Compound; Space group; Functional; Result
AgCrTaO4; P4322; PBE+U; "volume of the conventional unit cell 385.0 Å³; number of formula units Z 4"
Cd2Sn2Sb3P; C2; DFT (PBEsol); "volume of the conventional unit cell 506.4 Å³; number of formula units Z 2"
InGaS3; P61; hybrid DFT (HSE06); "volume of the conventional unit cell 724.0 Å³; number of atoms in the cell 30"
HfZrS2Se2; Cm; r²SCAN+D3(BJ); "volume of the conventional unit cell 287.4 Å³; number of formula units Z 2"
HfTaTi2N4; Cmmm; DFT-LDA; "volume of the conventional unit cell (Z = 2) 160.0 Å³; volume per atom 10.00 Å³"
BaLa2In2S7; Pbam; DFT (PBEsol); "volume of the conventional unit cell 569.5 Å³; number of atoms in the cell 24"
RuTiS4; Cmmm; DFT (PBEsol); volume of the conventional unit cell (12 atoms) 215.3 Å³
BaSrPb2O6; P4/mmm; DFT (PBE); "volume of the conventional unit cell 162.0 Å³; number of formula units Z 1; volume per atom 16.20 Å³"
TaRh2B4; Immm; DFT (r2SCAN); "volume of the conventional unit cell 132.4 Å³; number of formula units Z 2"
Ba2LaTaO6; P21/c; MACE-MPA-0+D3(BJ) (machine-learned potential); volume of the conventional unit cell (20 atoms) 326.2 Å³
BaSr4; R-3m; PET-MAD-S 1.6 (machine-learned potential); "volume of the conventional unit cell (hexagonal axes, 15 atoms) 863.1 Å³; volume per atom 57.54 Å³"
NiGe; P4/nmm; SCAN+rVV10; "volume of the conventional unit cell 50.39 Å³; number of formula units Z 2; volume per atom 12.60 Å³"